GaCoS in Pmn21, at the lattice parameters of IrGaS; PET-OMat-S (machine-learned potential) (remark: without LO-TO splitting); top optical phonon: 339 cm-1